Calculated properties

When Se<sub>2</sub>O<sub>5</sub> in P2<sub>1</sub>/c, monoclinic is calculated with HSE06, the high-frequency dielectric constant is 3.22, the index of refraction (n) is 1.80, the Δn is 0.298, the sub-bandgap reflectance is 0.081 and the α<sub>el</sub> is 10.8 Å³ per formula unit.
When Ca<sub>6</sub>N<sub>2</sub>Te<sub>3</sub> in R-3c, rhombohedral is calculated with r²SCAN+rVV10, the shear modulus μ is 35 GPa and the E is 86 GPa.
When InZr<sub>5</sub>S<sub>8</sub> in C2/m, monoclinic is calculated with r²SCAN, the optical absorption per unit volume of a small spherical particle in water between 400 and 700 nm is 13 μm²/μm³ and the optical absorption per unit volume of a small spherical particle in water between 700 and 1350 nm is 14 μm²/μm³.
When Ba<sub>2</sub>Sr<sub>2</sub>P<sub>2</sub>O in I4/mmm, tetragonal is calculated with HSE06 + SOC, the intrinsic conductivity normalised by the relaxation time τ at 600 K is 3.2e-05 ×10¹⁸ per Ω m s and the intrinsic conductivity normalised by the relaxation time τ at 900 K is 0.0030 ×10¹⁸ per Ω m s.
We ran r²SCAN shifted to the HSE06 gap on ZnBeCr<sub>4</sub>S<sub>8</sub> in F-43m, cubic and found that its static refractive index n(0) is 2.79, its high-frequency dielectric constant is 7.76, its refractive index at 589 nm is 3.07, its photon energy at which the direct absorption coefficient reaches 1 μm⁻¹ is 2.56 eV, its calculated E<sub>onset</sub> − E<sub>g</sub> is 0.17 eV and its photon energy at which the direct absorption coefficient reaches 10 μm⁻¹ is 2.90 eV.
When TaNb<sub>14</sub>Au in P4/mmm, tetragonal is calculated with r²SCAN, the interband imaginary permittivity ε″ at 0.5 eV is 76, the interband imaginary permittivity ε″ at 0.75 eV is 53, the interband imaginary permittivity ε″ at 1 eV is 45, the interband imaginary permittivity ε″ at 1.25 eV is 43, the interband imaginary permittivity ε″ at 1.5 eV is 35 and the interband imaginary permittivity ε″ at 2 eV is 26.
When D019 Co<sub>3</sub>Pt in P6<sub>3</sub>/mmc, hexagonal is calculated with r²SCAN, the formation enthalpy is -0.12 eV/atom.
We ran r²SCAN+rVV10 on CsRbPdCl<sub>4</sub> in Pmmm, orthorhombic and found that its Cs 5p orbital occupancy per atom is 6.0, its cesium 5p band centre (filled states only, valence band top at zero) is -6.64 eV, its Rb 4p orbital occupancy per atom is 6.0, its rubidium 4p band centre (filled states only, valence band top at zero) is -9.13 eV, its Pd 4d orbital occupancy per atom is 8.8 and its palladium 4d band centre (filled states only, valence band top at zero) is -1.37 eV.
We ran r²SCAN with HSE06 band edges on N<sub>S</sub> in SrCuScS<sub>3</sub> in Cmcm, orthorhombic (Wyckoff 4c, x = 0, y = 0.93, z = 0.25) and found that its (0/-) level relative to the valence band maximum is 0.03 eV and its (0/-) level's depth below the conduction band minimum is 1.86 eV.
When Sr<sub>3</sub>LaMn<sub>4</sub>O<sub>12</sub> in P-42m, tetragonal is calculated with r²SCAN+U, the d ln M/d ln V is 0.58 and the B is 178 GPa.
We ran MACE-MPA-0 (machine-learned potential) on VNbTiRu<sub>3</sub> in P4mm, tetragonal and found that its mean atomic volume is 14.8 Å3/atom.
We ran r²SCAN+rVV10 on KZnPuS<sub>3</sub> in Cmcm, orthorhombic and found that its ⟨q<sub>Bader</sub>⟩(K) is 0.84 e, its ⟨q<sub>Bader</sub>⟩(Zn) is 0.84 e, its ⟨q<sub>Bader</sub>⟩(Pu) is 1.81 e and its ⟨q<sub>Bader</sub>⟩(S) is -1.16 e.
We ran r²SCAN on LiPbYF<sub>6</sub> in P-31c, trigonal and found that its mean atomic volume is 15.5 Å3/atom.
We ran r²SCAN+rVV10 with HSE06 band edges on monoclinic Ni<sub>3</sub>Sn<sub>4</sub> (100) on top of orthorhombic Sr<sub>2</sub>PdO<sub>3</sub> (001) (remark: this method failed a lab check: a barrier's change between two metals on one substrate) and found that its φ<sub>Bn</sub> is 0.469 eV and its φ<sub>Bp</sub> is 1.56 eV.
When InSn(BF<sub>4</sub>)F<sub>2</sub> in C2, monoclinic is calculated with r²SCAN+rVV10, the E_above_hull is 79 meV atom⁻¹, the cohesive energy (E<sub>coh</sub>) is 4.54 eV/atom, the ρ<sub>calc</sub> is 3.42 g cm⁻³ and the spin-orbit-corrected formation energy per atom is -2.566 eV/atom.
When Fe<sub>4</sub>Co<sub>3</sub>NiB<sub>4</sub> in Amm2, orthorhombic is calculated with r²SCAN, the refractive index at 589 nm is 3.332 and the refractive index at 193 nm is 1.597.